Calculated properties

| Compound | Symmetry | Functional | net magnetic moment μ [μB/atom] |
|---|---|---|---|
| BaSc2Se4 | P2/m | DFT-r2SCAN | 0.00 |
| RbCaMnI5 | C2/c, #15 | r2SCAN+U+rVV10 | 0.00 |
| niobium disulfide | R-3m, #166 | r2SCAN+rVV10 | 0.00 |
| cupric oxide | I4_1/acd, #142 | r2SCAN+U | 0.00 |